Sr2PrAs2Br (P-3m1), temperature: 300 by Boltzmann equation in PET-OMat, on a structure that the potential relaxed and DFT didn't => share of the lattice thermal conductivity that is tunnelling between modes at 300 K by the Boltzmann equation in a learned potential 7.46 %, share of the heat-carrying phonons' scattering that is by four-phonon collisions at 300 K by the Boltzmann equation in a learned potential 24.1 %, free path beyond which half of the heat is carried at 300 K by the Boltzmann equation in a learned potential 8.7 nm, lattice thermal conductivity along a at 300 K by the Boltzmann equation in a learned potential 1.74 W/(m K), lattice thermal conductivity along b at 300 K by the Boltzmann equation in a learned potential 1.74 W/(m K), lattice thermal conductivity along c at 300 K by the Boltzmann equation in a learned potential 0.55 W/(m K)